Calculated properties

* C7H17Br2MnNO4 (P21): r²SCAN+rVV10 elastic constant (C44) 10.5 GPa, elastic constant (C55) 4.5 GPa, elastic constant (C66) 6.0 GPa, elastic constant (C15) 1.6 GPa, elastic constant (C25) -1.1 GPa, elastic constant (C35) 0.2 GPa
* GaK (Pnma, orthorhombic): r2SCAN absorption of a small sphere in water (400 to 700 nm) 17 μm²/μm³, absorption of a small sphere in water (700 to 1350 nm) 7.6 μm²/μm³